SrMnCl6 in No. 15 by r2SCAN+U+rVV10 → Curie point 20 K, TMF 29 K, paramagnetic Curie temperature θp 29 K, magnon bandwidth 9.5 meV, spin-wave stiffness 31 meV Å², micromagnetic exchange constant 0.19 pJ/m
TiPtGe in No. 129, +1.5% equibiaxial strain in (001) by rMS-RPBEl → density of electronic states g(E) within roughly 0.2 eV on either side of the Fermi level 0.324 states/eV per atom, elastic strain energy 4.643 meV/atom, direction-averaged in-plane stress σip (positive for tension) 2.760 GPa
ordered W0.5Mo0.5N2 in No. 51 by r²SCAN → E_form -0.39 eV per atom
Sr3Au3Ga in No. 12 by r²SCAN → nearest-neighbour bond length d(Au–Ga) 2.58 angstrom, Au–Au nearest-neighbor distance 2.91 angstrom, nearest-neighbour bond length d(Sr–Au) 3.26 angstrom
Zr16In8ON7 in P-3m1, no spin by r²SCAN → volume per atom 17.5 Å³/atom
magnesium selenide in No. 59 by r2SCAN+rVV10 → average net Bader charge per Mg atom 1.65 e, average net Bader charge per Se atom -1.65 e
InGaP2(001)/NiSb interface by r²SCAN → interface energy 0.87 J/m2
Ti10CdIn in No. 12 by PET-OMAD-S (machine-learned potential) (remark: doubtful: it relaxed to a cell whose proportions differ from the given one's by over 8%) → lowest zone-center optical phonon frequency (negative if imaginary) 82.33 cm-1
Ba3Ti2O7(110) surface in No. 42, half a plane of O termination above BaO, half a plane of O and Ti, from the bulk band edges by r²SCAN → valence band maximum below the vacuum level 5.47 eV
Mg2In3Ga2 in No. 2 by r²SCAN → reflectivity (450 nm) 78 %, reflectivity (550 nm) 78 %, reflectivity (633 nm) 77 %, reflectivity (650 nm) 77 %
AgMg2AlTe4 in I-42m, neutral Ag vacancy, Ag-rich by r2SCAN+rVV10 → formation energy before relaxation 1.31 eV
K3Na3VI8 in R-3m by r2SCAN+U+rVV10 → calculated band gap 2.96 eV
monoclinic neodymium orthophosphate by r²SCAN → root mean square displacement (RMSD) of O along the crystallographic a axis at 298 K 0.083 angstrom, r.m.s. amplitude of vibration of oxygen parallel to the b axis at 298 K 0.089 angstrom, O c-axis RMS displacement at 298 K 0.086 angstrom
ScRhF6 in R-3, electrons by PBEsol on HSE06 bands (remark: The power factor isn't converged with the carriers' mesh of wavevectors; At their thermal speed the carriers would travel less than 0.5 nm between collisions, so transport in bands, which the calculation assumes, doesn't hold) → 300 K drift mobility 5.3 cm² V⁻¹ s⁻¹, μw (300 K) 170 cm² V⁻¹ s⁻¹, diffusion constant at 300 K 0.14 cm²/s, transport lifetime τtr at 300 K 5.5 fs, acoustic phonon contribution to resistivity (to the nearest 5%) 5, conductivity effective mass at 300 K 1.8 m₀
DyMnB4 in Pbam by r²SCAN → N(EF) 0.25 per eV per atom
LaIrPd in Imma, +4.5% biaxial strain in the (001) plane, other dimensions held by r²SCAN → calculated band gap 0.00 eV
ZnMoTeO6 in No. 18, point defect Te(Mo) by r2SCAN+rVV10 with HSE06 band edges → (0/2+) charge transition level above the VBM 0.91 eV, (0/2+) charge transition level below the CBM 3.22 eV, (2-/0) charge transition level above the VBM 2.65 eV, (2-/0) charge transition level below the CBM 1.48 eV
ordered K0.5Li0.5YO2 in No. 63 by r²SCAN → effective mass of electrons 0.83 m₀
quartz (silicon dioxide) in No. 154, nearest-neighbor Hf(Si)–N(O) pair by HSE06 → (1+/2+) charge transition level above the VBM 1.40 eV, (1+/2+) charge transition level below the CBM 6.38 eV, (0/1+) charge transition level above the VBM 1.74 eV, (0/1+) charge transition level below the CBM 6.04 eV, (1-/0) charge transition level above the VBM 3.71 eV, (1-/0) charge transition level below the CBM 4.07 eV
Ca2SbAt in No. 166 by r2SCAN+rVV10 → magnitude of e²qQ/h at the Sb site 59.0 MHz, highest NQR transition frequency for Sb 17.7 MHz, zz component of the At electric-field-gradient tensor in its principal axis system -4.14 ×10²¹ V/m², electric field gradient asymmetry η at the astatine nucleus 0.00
C16H18 in No. 15 by r2SCAN+rVV10 → E_form -0.05 eV per atom
Hg3Mn3Se4Te2 in P3m1 by r2SCAN+rVV10 (remark: not the ground state) → magnetization M 1.25 Bohr magnetons per atom
Y3As2Bi in No. 164, P-3m1 chemical order, 33% hetero-pairs by WC → density of electronic states g(E) within roughly 0.4 eV on either side of the Fermi level 0.212 states/eV per atom
SrIn in No. 139 by r²SCAN → In 5s PDOS per atom integrated over occupied states 1.5, occupied In 5s band center relative to the Fermi level -5.15 eV, In 5p PDOS per atom integrated over occupied states 2.7, occupied In 5p band center relative to the Fermi level -1.34 eV
W4Pt2C3 in P63/mmc, (0001) surface by r²SCAN → E_vac − EF 4.91 eV
Ba3InP3(100) surface in No. 62, P termination above Ba, from the bulk band edges by r2SCAN+rVV10 → valence band maximum below the vacuum level 2.86 eV
K6SbO5Br in No. 216 by HSE06 → calculated min. direct gap 2.55 eV, bandgap calculated with spin–orbit coupling (SOC) 2.52 eV, calculated minimum vertical band gap in the presence of SOC 2.54 eV
Cd5Zn2S7 in No. 8, point defect V(Cd)× (site 3 of 5), 28-atom cell, μi = μi(pure element) by PET-OMat-S+D3(BJ) (machine-learned potential) → formation energy 3.92 eV
K3Pa2UN6 in No. 12 by r²SCAN → nearest-neighbour bond length d(U–N) 2.29 angstrom, nearest-neighbour bond length d(Pa–N) 2.32 angstrom, nearest-neighbour bond length d(K–N) 2.98 angstrom
LaAgF4 in No. 123 by PBEsol → volume per atom 15.6 Å³/atom
Fe2PtPd in No. 123, +2.4% equibiaxial strain in (001) by r²SCAN (remark: without LO-TO splitting) → highest-frequency Γ mode without LO–TO splitting 239 cm-1
C7H5AlCl2O2 in No. 2 by r2SCAN+rVV10 → shear modulus of elasticity 3.5 GPa, Young's modulus (Y) 9.4 GPa, Poisson coefficient 0.36, ρ 1.66 g/cm³, incompressibility K 10.8 GPa, universal elastic anisotropy (AU) 6.0